With r2SCAN+U, we obtain for Gd2CuPo2O6(SO4)2 in P-1, No. 2 a volume of 14 Å³/atom.
Calculations on Ca2PtAu3Al4 in P-4m2 with r²SCAN yield a states at Fermi level with spin-orbit coupling of 0.45 per eV per atom.
As measured, GeSeS (α) has a density of 4 g/cm³. With r2SCAN+rVV10, we obtain for GeSeS in Pmm2, No. 25 an energy above hull of 50 meV/atom, a cohesive energy of 3.58 eV/atom and a density of 4.19 g/cm³.
With LDA, we obtain for ScZrTi2P2 (scandium zirconium titanium phosphide) in I4mm, No. 107 a formation energy of -1.3 eV/atom.
With r2SCAN+rVV10 with HSE06 band edges, we obtain for I4/mmm barium orthoplumbate (001)/F-43m NbRuSb(100) a valence offset (film less substrate) of -2.07 eV and a conduction offset (film less substrate) of -0.653 eV.
Calculations on Ba3Si2N2 in P21/m with r2SCAN+rVV10 yield a nearest neighbours (Si–N) of 1.73 Å, a nearest neighbours (Si–Si) of 2.40 Å and a nearest neighbours (Ba–N) of 2.70 Å.
With r²SCAN, we obtain for intermetallic SrAu4Sn6 in I-42m, No. 121 a shear modulus of 17.4 GPa, a Young's modulus of 47.9 GPa, a Poisson ratio of 0.38, a density of 9.21 g/cm³, a hydrostatic bulk modulus of 66.9 GPa and a universal anisotropy index of 0.59.
With r²SCAN, we obtain for the (V(N)–H(i)) defect complex in wurtzite AlN a binding energy (positive if they attract) (v_N(+1) + H_i(-1) → v_N–H_i(0)) of 1.48 eV, a binding energy (positive if they attract) (v_N(0) + H_i(-1) → v_N–H_i(-1)) of 0.95 eV and a binding energy (positive if they attract) (v_N(-1) + H_i(-1) → v_N–H_i(-2)) of 0.45 eV.
With r2SCAN+U, we obtain for a neutral V(O) center in cubic spinel CoFe2O4 (O-rich growth conditions) a formation energy of 4.5 eV.
With v2-sregTM, we obtain for YHfSb (yttrium hafnium antimonide) in P4/nmm, No. 129 a density of states within about 0.2 eV of the Fermi level of 0.807 states/eV per atom.
With r²SCAN, we obtain for Mg2Pd2Au in C2/m a nearest neighbours (Mg–Au) of 2.76 Å and a nearest neighbours (Mg–Pd) of 2.76 Å.
Calculations on Rb2Mn3Br8 (rubidium manganese bromide) in R-3m, No. 166 with r2SCAN+U+rVV10 yield an energy above hull of 46 meV/atom and a density of 3.80 g/cm³.
With r2SCAN+rVV10, we obtain for a N(O) center (next to 2 Pb) in K2PbO3 (potassium lead oxide) in Cmc21, No. 36 (sublattice concentration 1/18) (remark: doubtful: it includes the strain energy of another functional's geometry) a substitution energy of 4.7 eV.
With r²SCAN, we obtain for Cs2TcO3F3 in R3m, No. 160 a density of 4.14 g/cm³, an energy above competing phases of -49 meV/atom and a cohesive energy of 4.42 eV/atom.
Calculations on AlPS4 in P222, No. 16 with r2SCAN+rVV10 shifted to the HSE06 gap yield an onset of direct absorption at 1 per μm of 3.99 eV, a calculated onset above band gap of 0.32 eV, an onset of direct absorption at 10 per μm of 4.99 eV, a direct absorption at 589 nm of 0.00 per μm and an efficiency of an ideal solar cell 0.5 μm thick by direct absorption of 0.0 %.
Calculations on Al vacancy in defect chalcopyrite HgAl2Se4 in I-4 (site 2b at 0 0 0.5) with r2SCAN with HSE06 band edges (remark: further charges may be stable) yield a zero phonon line (hole capture at charge 0) of 1.25 eV, a relaxation energy (hole capture at charge 0) of 0.73 eV, an emission peak if radiative (hole capture at charge 0) of 0.52 eV and an emission width at 300 K (hole capture at charge 0) of 0.46 eV.
Calculations on electrons as charge carriers in NaSr3NbO6 (sodium strontium niobium oxide) in R-3c, No. 167 with HSE06 + SOC yield a highest power factor over relaxation time (300 K) of 18 ×10¹⁰ W/(m K² s), a highest power factor over relaxation time (600 K) of 27 ×10¹⁰ W/(m K² s) and a highest power factor over relaxation time (900 K) of 29 ×10¹⁰ W/(m K² s).
With r²SCAN, we obtain for Y3InO6 (yttrium indium oxide) in Cmc21, No. 36 (temperature: 600 K) a lattice thermal conductivity (a) of 1.9 W/(m K), a lattice thermal conductivity (b) of 1.6 W/(m K) and a lattice thermal conductivity (c) of 2.4 W/(m K).
With HSE06, we obtain for BaSrAgSb (barium strontium silver antimonide) in F-43m, No. 216 (lattice fixed to that of BaSrAgBi) an onset of strong absorption (10 per μm) of 0.867 eV, a reflectance at 589 nm of 26.75 %, a refractive index at 589 nm of 2.402, an extinction coefficient at 589 nm of 1.242, a refractive index at 193 nm of 0.949 and an extinction coefficient at 193 nm of 1.562.
Calculations on Sr4Nb2O9 in P1 with r²SCAN yield an electron density of states mass of 1.7 m_e, an effective density of conduction states at 300 K of 5.5e+19 per cm³, a distance to the next conduction band of 0.09 eV, a hole mass of 4.7 m_e, a hole density of states mass of 5.3 m_e and an effective density of valence states at 300 K of 3e+20 per cm³.
Calculations on AlTi4Si2N8 in R-3m, No. 166 with r2SCAN, for the best-conducting or the mean polarisation (remark: above a zero of ε1 at 1.56 eV that is too damped to count) yield an energy of the lowest plasmon for the best-conducting or the mean polarisation of 12.41 eV.
With r²SCAN, we obtain for the N 1s core level of ScGa7N8 in Cm (reference: TiN, in space group 225) a binding energy from the valence band top of 395.21 eV, a binding energy shift of -1.96 eV, an initial state part of the shift of -2.78 eV and a screening part of the shift of 0.82 eV.
Calculations on Ti0.54Ni0.46 glass with r²SCAN (remark: a learned potential made the glass; some cells are partly ordered; this method failed its lab check) yield a total thermal conductivity at 300 K of 4.37 W/(m K), an electronic thermal conductivity at 300 K of 3.53 W/(m K) and a vibrational thermal conductivity at 300 K of 0.84 W/(m K).
Calculations on the (10-14) face of ilmenite NiTiO3 (terminated by O over 2 O, from the bulk band edges) with HSE06 yield a surface electron affinity of 3.5 eV.